r²SCAN gives BiNi9TeS8 (space group P4/mmm) a field gradient Vzz (Bi) of -99.1 ×10²¹ V/m², a field gradient's asymmetry (Bi) of 0.00, a quadrupole coupling size (Bi) of 1011 MHz, a highest NQR line (Bi) of 168 MHz, a field gradient Vzz (Te) of 0.20 ×10²¹ V/m² and a field gradient's asymmetry (Te) of 0.00.

r²SCAN predicts that thulium cobalt germanide (TmCo6Ge6) (space group P6/mmm) has a field gradient Vzz (Co) of -1.99 ×10²¹ V/m², a field gradient's asymmetry (Co) of 0.33, a quadrupole coupling size (Co) of 20.2 MHz and a highest NQR line (Co) of 4.27 MHz.

r2SCAN+rVV10 gives cesium calcium thulium bromide (CsCaTmBr6) (space group P312) a field gradient Vzz (Cs) of -3.06 ×10²¹ V/m², a field gradient's asymmetry (Cs) of 0.00, a quadrupole coupling size (Cs) of 0.254 MHz, a highest NQR line (Cs) of 0.054 MHz, a field gradient Vzz (Ca) of 0.147 ×10²¹ V/m² and a field gradient's asymmetry (Ca) of 0.00.

r²SCAN predicts that La2Pt3AuAl4 (space group P-4m2) has a field gradient Vzz (La) of 7.13 ×10²¹ V/m², a field gradient's asymmetry (La) of 0.10, a quadrupole coupling size (La) of 35.5 MHz and a highest NQR line (La) of 7.61 MHz.

r2SCAN+rVV10 predicts that Rb3KAg2As2 (space group Pm) has a field gradient Vzz (K) of -0.99 ×10²¹ V/m², a field gradient's asymmetry (K) of 0.30, a quadrupole coupling size (K) of 1.44 MHz, a highest NQR line (K) of 0.730 MHz, a field gradient Vzz (Ag) of -20.7 ×10²¹ V/m² and a field gradient's asymmetry (Ag) of 0.16.

r²SCAN gives Cu2Au3 (space group C2/m) a field gradient Vzz (Cu) of 0.72 ×10²¹ V/m², a field gradient's asymmetry (Cu) of 0.45, a quadrupole coupling size (Cu) of 3.83 MHz and a highest NQR line (Cu) of 1.98 MHz.

r2SCAN+U gives CaAgCu2F8 (space group I-4) a field gradient Vzz (Ag) of -28.7 ×10²¹ V/m², a field gradient's asymmetry (Ag) of 0.00, a field gradient Vzz (Ca) of 3.93 ×10²¹ V/m², a field gradient's asymmetry (Ca) of 0.00, a quadrupole coupling size (Ca) of 3.88 MHz and a highest NQR line (Ca) of 0.831 MHz.

r²SCAN predicts that Na3Y3ZrS8 (space group R-3m) has a field gradient Vzz (Na) of -0.20 ×10²¹ V/m², a field gradient's asymmetry (Na) of 0.19, a quadrupole coupling size (Na) of 0.515 MHz, a highest NQR line (Na) of 0.259 MHz, a field gradient Vzz (Y) of 2.29 ×10²¹ V/m² and a field gradient's asymmetry (Y) of 0.04.

r²SCAN predicts that FrP2IO8 (space group C2/m) has a field gradient Vzz (Fr) of -13.2 ×10²¹ V/m², a field gradient's asymmetry (Fr) of 0.62, a field gradient Vzz (P) of -5.32 ×10²¹ V/m², a field gradient's asymmetry (P) of 0.09, a field gradient Vzz (I) of -14.0 ×10²¹ V/m² and a field gradient's asymmetry (I) of 0.13.

r2SCAN+rVV10 predicts that rubidium nickel manganese sulfide (Rb2NiMnS4) (space group Fddd) has a field gradient Vzz (Rb) of 2.72 ×10²¹ V/m², a field gradient's asymmetry (Rb) of 0.48, a quadrupole coupling size (Rb) of 8.78 MHz, a highest NQR line (Rb) of 4.56 MHz, a field gradient Vzz (Ni) of 1.40 ×10²¹ V/m² and a field gradient's asymmetry (Ni) of 0.66.

r²SCAN gives Sc6Sb2As3Te (space group C2/m) a field gradient Vzz (Sb) of -1.08 ×10²¹ V/m², a field gradient's asymmetry (Sb) of 0.29, a quadrupole coupling size (Sb) of 14.2 MHz, a highest NQR line (Sb) of 4.19 MHz, a field gradient Vzz (Te) of 2.56 ×10²¹ V/m² and a field gradient's asymmetry (Te) of 0.32.

r²SCAN predicts that Mn2Co3Zn3 (space group Pmmm) has a field gradient Vzz (Mn) of 2.24 ×10²¹ V/m², a field gradient's asymmetry (Mn) of 0.77, a quadrupole coupling size (Mn) of 17.9 MHz and a highest NQR line (Mn) of 4.91 MHz.

r2SCAN+rVV10 predicts that C7H5Cl3O (space group P21/c) has a field gradient Vzz (O) of -20.2 ×10²¹ V/m², a field gradient's asymmetry (O) of 0.86, a quadrupole coupling size (O) of 12.5 MHz and a highest NQR line (O) of 3.38 MHz.

r2SCAN+rVV10 predicts that potassium cerium neptunium sulfide (K3CeNp3S8) (space group R-3m) has a field gradient Vzz (K) of -1.43 ×10²¹ V/m², a field gradient's asymmetry (K) of 0.59, a quadrupole coupling size (K) of 2.08 MHz and a highest NQR line (K) of 1.10 MHz.

r²SCAN gives barium platinum oxide (BaPtO3) (space group P63cm) a field gradient Vzz (Ba) of 7.42 ×10²¹ V/m², a field gradient's asymmetry (Ba) of 0.02, a quadrupole coupling size (Ba) of 42.3 MHz and a highest NQR line (Ba) of 21.2 MHz.

r2SCAN+rVV10 gives sodium lithium titanium selenide (Na2Li2TiSe4) (space group I-42m) a field gradient Vzz (Se) of -0.67 ×10²¹ V/m² and a field gradient's asymmetry (Se) of 0.99.

r²SCAN gives scandium rhodium antimonide (ScRhSb) (space group Pnma) a field gradient Vzz (Sb) of 8.16 ×10²¹ V/m², a field gradient's asymmetry (Sb) of 0.27, a quadrupole coupling size (Sb) of 107 MHz and a highest NQR line (Sb) of 31.7 MHz.

r²SCAN predicts that zirconium aluminum carbide (Zr4AlC2) (space group Cmcm) has a field gradient Vzz (Al) of 1.33 ×10²¹ V/m², a field gradient's asymmetry (Al) of 0.18, a quadrupole coupling size (Al) of 4.72 MHz, a highest NQR line (Al) of 1.41 MHz, a field gradient Vzz (C) of 0.37 ×10²¹ V/m² and a field gradient's asymmetry (C) of 0.72.

r2SCAN+rVV10 predicts that rubidium barium protactinium sulfide (RbBa2PaS5) (space group Immm) has a field gradient Vzz (Rb) of 2.99 ×10²¹ V/m², a field gradient's asymmetry (Rb) of 0.45, a quadrupole coupling size (Rb) of 9.67 MHz, a highest NQR line (Rb) of 4.99 MHz, a field gradient Vzz (Ba) of -6.69 ×10²¹ V/m² and a field gradient's asymmetry (Ba) of 0.51.

r²SCAN predicts that EuAg3P2S8 (space group C2/c) has a field gradient Vzz (P) of 0.96 ×10²¹ V/m² and a field gradient's asymmetry (P) of 0.77.

r²SCAN gives hcp Ru (space group P63/mmc) a field gradient Vzz (Ru) of -1.19 ×10²¹ V/m², a field gradient's asymmetry (Ru) of 0.00, a quadrupole coupling size (Ru) of 13.2 MHz and a highest NQR line (Ru) of 3.97 MHz.

r²SCAN gives ordered Hf1.5Zr0.5Rh (space group P4mm) a field gradient Vzz (Zr) of 2.63 ×10²¹ V/m², a field gradient's asymmetry (Zr) of 0.00, a quadrupole coupling size (Zr) of 11.2 MHz and a highest NQR line (Zr) of 3.36 MHz.

r²SCAN predicts that intermetallic Hf2ZnAl2 (space group C2/m) has a field gradient Vzz (Zn) of 3.29 ×10²¹ V/m², a field gradient's asymmetry (Zn) of 0.29, a quadrupole coupling size (Zn) of 9.71 MHz and a highest NQR line (Zn) of 2.87 MHz.

r2SCAN+rVV10 predicts that C12H8O14Sr2 (space group P-1) has a field gradient Vzz (Sr) of -3.67 ×10²¹ V/m², a field gradient's asymmetry (Sr) of 0.48, a quadrupole coupling size (Sr) of 27.1 MHz and a highest NQR line (Sr) of 4.43 MHz.

r²SCAN predicts that sodium silver uranium sulfide (Na2Ag2US4) (space group C2/m) has a field gradient Vzz (Na) of 0.95 ×10²¹ V/m², a field gradient's asymmetry (Na) of 0.15, a quadrupole coupling size (Na) of 2.39 MHz, a highest NQR line (Na) of 1.20 MHz, a field gradient Vzz (Ag) of -3.61 ×10²¹ V/m² and a field gradient's asymmetry (Ag) of 0.47.

r2SCAN+rVV10 gives cesium bismuth plutonium telluride (Cs3BiPu2Te6) (space group C2/m) a field gradient Vzz (Bi) of -9.04 ×10²¹ V/m², a field gradient's asymmetry (Bi) of 0.11, a quadrupole coupling size (Bi) of 92.2 MHz and a highest NQR line (Bi) of 15.4 MHz.

r²SCAN gives Mg2Rh6N (space group Fm-3m) a field gradient Vzz (Mg) of 0.00 ×10²¹ V/m², a field gradient Vzz (Rh) of 1.05 ×10²¹ V/m², a field gradient's asymmetry (Rh) of 0.00 and a field gradient Vzz (N) of 0.00 ×10²¹ V/m².

r²SCAN gives Si64F (space group P-43m) a field gradient Vzz (F) of 0.00 ×10²¹ V/m².

r²SCAN predicts that yttrium scandium selenide (Y5Sc3Se8) (space group R-3m) has a field gradient Vzz (Sc) of -0.05 ×10²¹ V/m², a field gradient's asymmetry (Sc) of 0.88, a quadrupole coupling size (Sc) of 0.279 MHz and a highest NQR line (Sc) of 0.055 MHz.

r²SCAN predicts that LaAg2PuO2Se2 (space group P4mm) has a field gradient Vzz (Ag) of -1.77 ×10²¹ V/m², a field gradient's asymmetry (Ag) of 0.92, a field gradient Vzz (La) of 8.97 ×10²¹ V/m², a field gradient's asymmetry (La) of 0.01, a quadrupole coupling size (La) of 44.7 MHz and a highest NQR line (La) of 9.58 MHz.

r²SCAN predicts that SrZnOSe (space group Pnma) has a field gradient Vzz (Se) of -11.6 ×10²¹ V/m² and a field gradient's asymmetry (Se) of 0.69.

r²SCAN predicts that TlAlSiO4 (space group Pnma) has a field gradient Vzz (Si) of 0.83 ×10²¹ V/m² and a field gradient's asymmetry (Si) of 0.91.